Computed values

* Na₂CoSn₂O₆ [Fdd2, #43]: PBE+U unit cell volume (Z = 8) 1477 Å³
* KAuSe [Cmcm]: HSE12s volume of the conventional unit cell 376.2 Å³, number of atoms in the cell 12, volume per atom 31.35 Å³
* HfTi₂P₄ [Immm, #71]: PBEsol cell volume 211.1 Å³, number of atoms in the cell 14
* LiCa₃NbN₄ [P1̄, #2]: r2SCAN volume of the unit cell (18 atoms) 274.0 Å³